Computed values

Task: estimate the r²SCAN+rVV10 result for C5H16Cl2MgO9P2 [P-1, no. 2].
Answer: elastic constant (C44) 6.2 GPa, elastic constant (C55) 8.1 GPa, elastic constant (C66) 12.9 GPa, elastic constant (C14) -2.5 GPa, elastic constant (C15) -1.6 GPa and elastic constant (C16) 1.8 GPa

Task: estimate the r2SCAN result for Sn3GaRh4Sr2 [P-4m2, no. 115].
Answer: elastic constant (C11) 137 GPa, elastic constant (C12) 71.8 GPa, elastic constant (C13) 89.4 GPa, elastic constant (C33) 132 GPa, elastic constant (C44) 33.8 GPa and elastic constant (C66) 34.5 GPa

Q: What does r²SCAN+rVV10 give for vacancy-ordered double perovskite PtCs2Cl6 [Fm-3m, no. 225]?
A: The elastic constant (C11) is 24.9 GPa, the elastic constant (C12) is 11.7 GPa and the elastic constant (C44) is 11.2 GPa.

Q: What does r²SCAN+rVV10 give for Gd2Cl3 [C2/m]?
A: The elastic constant (C46) is 6.3 GPa.

Q: What does r2SCAN give for Zn4VNb [F-43m, no. 216]?
A: The elastic constant (C11) is 221 GPa, the elastic constant (C12) is 58.5 GPa and the elastic constant (C44) is 65.4 GPa.

Task: estimate the r2SCAN result for Cu2NiS3 [Cc].
Answer: elastic constant (C11) 128 GPa, elastic constant (C12) 72.4 GPa, elastic constant (C13) 67.1 GPa, elastic constant (C22) 131 GPa, elastic constant (C23) 64.7 GPa and elastic constant (C33) 139 GPa

Task: estimate the r2SCAN result for SrRhSn2 [Cmcm].
Answer: elastic constant (C11) 98.2 GPa, elastic constant (C12) 53.1 GPa, elastic constant (C13) 36.4 GPa, elastic constant (C22) 119 GPa, elastic constant (C23) 70.8 GPa and elastic constant (C33) 111 GPa

Task: estimate the r2SCAN result for U2EuCaO8 [R-3m, no. 166].
Answer: elastic constant (C11) 238 GPa, elastic constant (C12) 144 GPa, elastic constant (C13) 112 GPa, elastic constant (C33) 251 GPa, elastic constant (C44) 94.5 GPa and elastic constant (C14) -30.3 GPa